Calculated properties

According to HSE06 hybrid DFT, Na2SiMoN4 (space group I-4) has a second-order elastic constant C33 of 120.5 GPa, a second-order elastic constant C44 of 62.89 GPa, a νH of 0.248, a speed of sound (longitudinal, polycrystalline) of 6.617 km s⁻¹, a polycrystalline transverse sound velocity of 3.829 km s⁻¹ and a ΘD (elastic) of 531.5 K.